Computed values

compound & symmetry & system & functional & remark & result \\
\hline
AgSiBO$_4$ & I-4 & - & r²SCAN & - & elastic modulus c$_{11}$ 233 GPa; elastic modulus c$_{12}$ 68.8 GPa; elastic modulus c$_{13}$ 105 GPa; elastic modulus c$_{33}$ 198 GPa; elastic modulus c$_{44}$ 49.8 GPa; elastic modulus c$_{66}$ 63.1 GPa \\
Ho2O2Se & P-3m1 & - & r²SCAN & - & elastic shear modulus 71.3 GPa; E 180 GPa; Poisson ratio (ν) 0.26; volumetric mass density 8.67 g/cc; inverse volume compressibility 125 GPa; A^U 0.09 \\
Y2Ta4Ga3N3 & C2/c & - & r²SCAN & - & shortest Ta–N distance 2.13 angstrom; shortest Y–N distance 2.41 angstrom; nearest-neighbour spacing d(Ga–Ga) 2.77 angstrom \\
YMo$_2$Si$_2$C & P4/mmm & - & r²SCAN & - & volume-normalised absorption cross-section of a small spherical particle in water over 400–700 nm 14 μm²/μm³; volume-normalised absorption cross-section of a small spherical particle in water over 700–1350 nm 5.1 μm²/μm³ \\
cubic Laves phase LuIr$_2$(111)/orthorhombic Ag$_3$Sn(100) stack & - & - & r²SCAN+rVV10 & - & W$_{sep}$ 2.76 J/m^2; smallest cross-interface atomic separation 2.70 angstrom; work function of LuIr$_2$ minus that of Ag$_3$Sn -0.56 eV \\
hydrogen bromide phase III & - & - & r²SCAN+rVV10 & - & V$_{zz}$ at the H nucleus 1.63 ×10²¹ V/m²; EFG asymmetry parameter η at the H site 0.03; magnitude of the H quadrupole coupling constant 0.113 MHz; highest H NQR frequency 0.085 MHz; V$_{zz}$ at the Br nucleus 59.2 ×10²¹ V/m²; EFG asymmetry parameter η at the Br site 0.21 \\
Hf$_2$W$_3$Si$_4$ & P2$_1$/c & - & r²SCAN & - & bare intraband plasma frequency ħω_p 3.31 eV; smallest principal value of unscreened ħω_p 3.05 eV; lowest bulk plasmon energy 21.14 eV; quasi-static Q$_{LSPR}$ (−ε$_1$/ε$_2$) at 633 nm 0.07; total solar absorptance of an opaque surface 42 %; daylight transmission at 10 nm thickness 26 % \\
lithium orthogermanate & Cmcm & $\mathrm{Ge_{Li}}$ defect, site 8e at 0.16 0 0 & r²SCAN with HSE06 band edges & further charges may be stable & ZPL (e⁻ capture at q = +3) 3.59 eV; reorganisation energy λ for electron capture by a centre of charge +3 1.33 eV; average phonon energy for electron capture in charge state +3 56 meV; HR factor S, lower limit (e⁻ capture, charge state +3) 23.9; classical CC-diagram barrier to nonradiative electron trapping by a defect of charge +3 0.96 eV; peak emission energy E$_{em}$ for electron capture at charge +3 (if radiative) 2.26 eV \\